Q: What does r2SCAN give for tetragonal Co1 In3 La4 in P4/mmm, No. 123?
A: The magnetisation is 0.028 T and the spin polarisation at Fermi level is 10 %.